Computed values

With r2SCAN+D4, we obtain for Bi2Ge2As2Se3 (P-3m1) a magnetic moment per atom of 0.0 Bohr magnetons per atom.

With r2SCAN, we obtain for Ru6TaLuB (F-43m) a D_calc of 12.66 g/cm³, a ΔE vs. competing phases of 113 meV/atom, a cohesive energy of the solid of 6.52 eV per atom and a DOS at the Fermi level of 1.04 per eV per atom.

Calculations on U2As3 (P4/nmm) with PBE yield a magnetic moment per atom of 0.0 Bohr magnetons per atom.

Calculations on CrOF3 (P42/mnm) with r2SCAN+rVV10 yield a formation energy per atom of -2.2 eV per atom.